First-principles data

* Pb2ZrTiO6 (110) [perovskite (100)] with a Cu (100) overlayer: r2SCAN+rVV10 with HSE06 band edges (remark: this method failed a lab check: a barrier's change between two metals on one substrate) hole barrier 2.78 eV